First-principles data

- C1b MnPtSb: LDA net magnetic moment 4.00 μB per formula unit
- Zr5CuBi3 (P63/mcm): r2SCAN+rVV10 net magnetic moment 0.00 μB per formula unit
- Ni2Be9B (R3m): r²SCAN net magnetic moment 0.00 μB per formula unit
- RhHg₂ (Fm3̄m, No. 225): r²SCAN net magnetic moment 0.00 μB per formula unit